Calculated properties

formula, symmetry, case, functional, remark, result
(1 1 0) zinc-blende Ge0.5Si0.5 surface, -, "atoms: as cut, against: water", "HSE06, as a correction to r2SCAN+rVV10", -, surface HSE06-calculated ionization energy (IE) 5.32 eV; depth of the HSE06 conduction band minimum below the vacuum level 4.24 eV
orthorhombic copper cadmium aluminum sulfide (CuCdAlS3), C222_1, (1 1 0) face, "HSE06, as a correction to r2SCAN+rVV10", -, surface HSE06-calculated ionization energy (IE) 5.83 eV; HSE06 electron affinity of the most stable surface 3.35 eV
Ag2Nb3O7F3, P21, (100) surface, "HSE06, with the vacuum from r2SCAN", -, surface HSE06-calculated ionization energy (IE) 9.28 eV; depth of the HSE06 conduction band minimum below the vacuum level 6.16 eV
rhombohedral K2Bi(BO3)(CO3), R-3m, "(0001) face, against: Si", "HSE06, as a correction to r2SCAN+rVV10", -, surface HSE06-calculated ionization energy (IE) 4.78 eV; depth of the HSE06 conduction band minimum below the vacuum level 0.26 eV
orthorhombic potassium copper hafnium sulfide (KCuHfS3), Cmcm, (0 1 0) face, "HSE06, as a correction to r2SCAN+rVV10", about 2.1 eV more on a face of like energy, surface HSE06-calculated ionization energy (IE) 2.72 eV; HSE06 electron affinity of the most stable surface 1.11 eV